tetragonal Zr$_3$In$_2$Ga [P4/mmm, no. 123], -1.5% uniaxial strain along [100] / GGA-PBEsol / density of states within about 0.2 eV of the Fermi level: 0.741 states/eV per atom / energy relative to the unstrained cell: 2.185 meV/atom / uniaxial stress, positive in tension: -2.041 GPa